First-principles data

Q: What does LDA give for Zr2Sc4VTe2 (space group Amm2)?
A: The cell volume V (18 atoms) is 376.2 Å³.

Q: What does PET-OMat-S (machine-learned potential) give for inverse Heusler Ti2FeGa?
A: The volume of the unit cell (Z = 4) is 228.0 Å³ and the volume per atom is 14.25 Å³.

Q: What does r2SCAN give for NiPd4GaAs (space group P4/mmm)?
A: The cell volume is 103.5 Å³, the number of atoms in the cell is 7 and the volume per atom is 14.79 Å³.

Task: estimate the LDA result for Sn2SSe3 (space group P3m1).
Answer: cell volume 142.4 Å³ and number of atoms in the cell 6

Task: estimate the PBEsol result for Na3AgS2 (space group Ibam).
Answer: volume of the unit cell 546.0 Å³ and number of formula units Z 4

Q: What does r2SCAN+rVV10 give for KTlSiSe3 (space group C2/m)?
A: The unit cell volume (24 atoms) is 707.5 Å³.

Task: estimate the LDA result for Sc3Ir2Ag (space group P4/mmm).
Answer: unit-cell volume 100.2 Å³ and number of formula units Z 1

Q: What does PBE give for KBaSiP2 (space group Fmmm)?
A: The conventional cell volume (Z = 8) is 1186 Å³ and the volume per atom is 29.64 Å³.

Q: What does r2SCAN+SOC give for La2Ru2Ir2As3P (space group C2)?
A: The cell volume V is 381.9 Å³, the number of atoms in the cell is 20 and the volume per atom is 19.09 Å³.

Task: estimate the mBEEF result for Mg4Au3Ga (space group R-3m).
Answer: volume of the conventional unit cell (hexagonal axes) 415.2 Å³ and number of atoms in the cell 24

Q: What does rVV10 give for 3R-MoSe2 (space group R3m)?
A: The volume of the conventional unit cell (hexagonal axes, Z = 3) is 191.5 Å³.

Task: estimate the GFN1-xTB (tight binding) result for GaB5N4As2 (space group Amm2).
Answer: unit-cell volume (24 atoms) 298.2 Å³ and volume per atom 12.42 Å³